{"formula": "tetragonal Na2PaBr6", "sg": "P42/mnm", "case": "neutral point defect V_Br, site 4f at 0.29 0.29 0, Br-rich", "xc": "r2SCAN+rVV10", "unrelaxed formation energy E_f [eV]": 3.61, "ΔM_tot [μB]": 1}
{"formula": "BaAl4S7", "sg": "Pmn21", "case": "Al vacancy, site 4b at 0.25 0.18 0.42, in the growth that favours it most", "xc": "r2SCAN with HSE06 band edges", "defect formation energy of the -3 charge state for E_F at the valence band edge [eV]": 7.56}
{"formula": "Ni2FeNbO6", "sg": "R3", "xc": "r2SCAN+U", "conduction-band effective mass parallel to the ab plane [m_0]": 43}
{"formula": "tetragonal MnSnGeO6", "sg": "P42nm", "xc": "r2SCAN+U", "mean Bader atomic volume of manganese [Å^3]": 6.8, "mean Bader atomic volume of tin [Å^3]": 9.5, "mean Bader atomic volume of germanium [Å^3]": 6.1, "mean Bader atomic volume of oxygen [Å^3]": 11.6}
{"formula": "Fm-3m Ag(111) on F-43m BAs(111)B, fit 2", "xc": "r2SCAN+rVV10", "shortest nearest-neighbor distance across the interface [angstrom]": 2.52, "interface dipole Δ [eV]": -1.27}
{"formula": "monoclinic Ag5In", "sg": "C2/m", "xc": "DFT-r2SCAN", "CIELAB lightness L*": 90, "a* (CIELAB colour)": 4, "color parameter b*": 8, "CIE 1976 a,b chroma": 9}
{"formula": "Cs2WO3(TeO3)", "sg": "P213", "case": "(100) surface", "xc": "DFT-r2SCAN", "E_vac − E_VBM [eV]": 6.6}
{"formula": "tetragonal PtTiO4", "sg": "I41md", "case": "hole transport", "xc": "HSE06 + SOC", "thermopower S with 1e+18 carriers/cm³ at room temperature [uV/K]": 641, "thermopower S with 1e+19 carriers/cm³ at room temperature [uV/K]": 443, "thermopower S with 1e+20 carriers/cm³ at room temperature [uV/K]": 250, "thermopower S with 1e+21 carriers/cm³ at room temperature [uV/K]": 89}
{"formula": "monoclinic Zn2Ta2O7", "sg": "C2/m", "xc": "DFT-r2SCAN", "ΔE(VB1–VB2) [eV]": 0.18}
{"formula": "tetragonal Fr2MoOBr5", "sg": "I4mm", "case": "on the lattice of Fr2MoOCl5", "xc": "HLE17", "largest atomic spin magnetic moment [μB]": 0.973}
{"formula": "rhombohedral Ag3MoO3F3", "sg": "R3", "xc": "DFT-r2SCAN", "largest energy harvesting figure of merit e_31,f²/ε [GPa]": 1.3}
{"formula": "Hf4N", "sg": "Pm-3m", "xc": "DFT-r2SCAN", "crystal density [g/cm³]": 13.28, "mean NN distance [angstrom]": 2.436, "a-axis length [angstrom]": 4.498, "average distance from the Hf site to its first coordination shell [angstrom]": 2.870}
{"formula": "triclinic Zr2WSe7", "sg": "P1", "xc": "r2SCAN+rVV10", "crystal density [g/cm³]": 6.24, "energy relative to competing phases [meV per atom]": 84, "E_coh [eV per atom]": 5.00}
{"formula": "orthorhombic Li4TiF7", "sg": "Imm2", "xc": "DFT-HSE06", "maximum absolute local magnetic moment on Ti (atomic-sphere integration) [μB]": 0.74}
{"formula": "tetragonal PtSe", "sg": "P42/mmc", "xc": "DFT-r2SCAN", "n-type DOS effective mass [m_0]": 0.66, "N_c at room temperature [per cm³]": 1.4e+19, "E_CB2 − E_CB1 [eV]": 1.74, "effective mass of holes [m_0]": 0.61, "hole density-of-states effective mass [m_0]": 1.2, "valence-band effective DOS at room temperature [per cm³]": 3.5e+19}
{"formula": "C8H10O8P2U", "sg": "P21/c", "xc": "r2SCAN+rVV10", "average vibrational frequency of the uranium atoms [1/cm]": 148, "average vibrational frequency of the hydrogen atoms [1/cm]": 1640, "average vibrational frequency of the carbon atoms [1/cm]": 848, "average vibrational frequency of the phosphorus atoms [1/cm]": 603, "average vibrational frequency of the oxygen atoms [1/cm]": 462}